[PBEsol] HfCuGa2 (No. 63), at p = 8 GPa: density of states within about 0.2 eV of the Fermi level = 0.449 states/eV per atom